When orthorhombic PtRhMnTa (space group Pmmm) (↑↑↓) is calculated with r²SCAN (remark: doubtful), the energy relative to the solution from a ferromagnetic initial guess is 156.7 meV per Mn atom.